When CsSiHSe (C2/m) is calculated with r²SCAN+rVV10, the magnetic moment per formula unit is 0.00 μB.
We ran r2SCAN on Ru2BeSi (Fm-3m) and found that its magnetic moment per formula unit is 0.00 μB.